First-principles data

Task: estimate the MACE-MPA-0 (machine-learned potential) result for Ta4Pb4SeS7 [Cm].
Answer: volume 22.7 Å³ per atom

Task: estimate the r²SCAN result for La2LuSi2 [P4/mbm].
Answer: mean Bader charge (La) 1.19 e, mean Bader charge (Lu) 0.90 e and mean Bader charge (Si) -1.64 e

Task: estimate the r²SCAN result for TlGaF6 [R-3, no. 148] (ε_biax = +3% in the (0001) plane) (remark: doubtful).
Answer: hole mass (harmonic mean over directions) 2.852 m_e

Q: What does r2SCAN+rVV10 give for CuSe2(010) grown on CaGa2As2(10-14) (remark: this method failed a lab check: work of separation)?
A: The work of separation is 0.74 J/m².